Computed values

Nb6CrRu5 intermetallic (Cmmm)
functional: r2SCAN meta-GGA
E_hull: 66 meV atom⁻¹
E_coh: 6.34 eV atom⁻¹
electronic density of states at the Fermi level N(EF): 1.02 per eV per atom
bare Sommerfeld coefficient: 28.9 mJ/(mol K²)
D_calc: 9.91 g/cm3

C4H4BrCsN2O3 (P21/c)
functional: r²SCAN+rVV10
constant-volume heat capacity at 50 K: 66 J/(mol K)
constant-volume heat capacity at 100 K: 104 J/(mol K)
constant-volume heat capacity at 200 K: 146 J/(mol K)
constant-volume heat capacity at 298 K: 180 J/(mol K)
constant-volume heat capacity at 600 K: 260 J/(mol K)
constant-volume heat capacity at 1000 K: 310 J/(mol K)